DFT results

compound; symmetry; theory; result
Ca3 La1 Sr2; P4/mmm; PBEsol+D3(BJ); "cell volume 242.1 Å³; number of formula units Z 1"
hcp Ag; P63/mmc; CHGNet 0.3.0 (machine-learned potential); "unit cell volume (2 atoms) 35.99 Å³; volume per atom 17.99 Å³"